Simulation summary

compound; space group; theory; result
Na2U2HfTe6; C2/m; r2SCAN+rVV10; unit-cell volume (Z = 2) 730.4 Å³
anti-CdI2-type silver oxide; -; r2SCAN meta-GGA; unit-cell volume (3 atoms) 42.72 Å³
monoclinic Fe2PtNi4; Cm, #8; r2SCAN meta-GGA; "unit-cell volume (Z = 2) 164.7 Å³; volume per atom 11.77 Å³"
Pb3Si; P-6m2; DFT (PBEsol); "unit-cell volume 220.0 Å³; number of formula units Z 2; volume per atom 27.50 Å³"
Y3SiTe6; C2/m; r2SCAN+D4; "unit-cell volume 1413 Å³; number of formula units Z 4"
triclinic C22H28Br2N4O2PdS2; P-1, #2; r2SCAN+rVV10; unit-cell volume (61 atoms) 617.3 Å³
trigonal TiHfCAs; P3m1, #156; DFT (PBEsol); "unit-cell volume (4 atoms) 57.58 Å³; volume per atom 14.39 Å³"
1T-TiS2; P-3m1; r2SCAN+D4; "unit-cell volume 58.44 Å³; number of formula units Z 1"
orthorhombic RbAuSnTe3; Ibam, #72; r2SCAN meta-GGA; unit-cell volume (48 atoms) 1864 Å³
monoclinic Pd3LiAg2O6; P2/m, #10; SevenNet-0 (machine-learned potential); unit-cell volume (12 atoms) 159.7 Å³
Li4TaCo3O8; R-3m; PET-OMat-S (machine-learned potential); "unit-cell volume (hexagonal axes) 457.6 Å³; number of atoms in the cell 48; volume per atom 9.533 Å³"
orthorhombic BaLaDyMgS5; Cmc21, #36; DFT (PBE); "unit-cell volume 888.5 Å³; number of formula units Z 4; volume per atom 24.68 Å³"